Calculated properties

We ran r²SCAN on K2Au (I4/mcm) and found that its reflectance (λ = 450 nm) is 17 %, its reflectance (λ = 550 nm) is 27 %, its reflectance (λ = 633 nm) is 38 % and its reflectance (λ = 650 nm) is 38 %.

We ran r²SCAN on monoclinic Ni5La2B4 (C2/m) and found that its reflectance (λ = 450 nm) is 47 %, its reflectance (λ = 550 nm) is 48 %, its reflectance (λ = 633 nm) is 51 % and its reflectance (λ = 650 nm) is 52 %.

We ran r²SCAN on orthorhombic NiMgY (Pmma) and found that its reflectance (λ = 450 nm) is 57 %, its reflectance (λ = 550 nm) is 58 %, its reflectance (λ = 633 nm) is 58 % and its reflectance (λ = 650 nm) is 59 %.

When tetragonal AuPd4Sr2As3 (P-4m2) is calculated with r²SCAN, the reflectance (λ = 450 nm) is 40 %, the reflectance (λ = 550 nm) is 49 %, the reflectance (λ = 633 nm) is 51 % and the reflectance (λ = 650 nm) is 51 %.

When CaIrN (P42/mmc) is calculated with r²SCAN, the reflectance (λ = 450 nm) is 53 %, the reflectance (λ = 550 nm) is 35 %, the reflectance (λ = 633 nm) is 59 % and the reflectance (λ = 650 nm) is 61 %.

We ran r2SCAN+rVV10 on Ag3ZrTe4 (P-43m) and found that its reflectance (λ = 450 nm) is 35 %, its reflectance (λ = 550 nm) is 26 %, its reflectance (λ = 633 nm) is 20 % and its reflectance (λ = 650 nm) is 19 %.

When orthorhombic Ga2Au9Sr3 (Immm) is calculated with r²SCAN, the reflectance (λ = 450 nm) is 58 %, the reflectance (λ = 550 nm) is 64 %, the reflectance (λ = 633 nm) is 64 % and the reflectance (λ = 650 nm) is 65 %.

We ran r²SCAN on tetragonal Zr2Mg2Sc (I4/mmm) and found that its reflectance (λ = 450 nm) is 58 %, its reflectance (λ = 550 nm) is 59 %, its reflectance (λ = 633 nm) is 61 % and its reflectance (λ = 650 nm) is 60 %.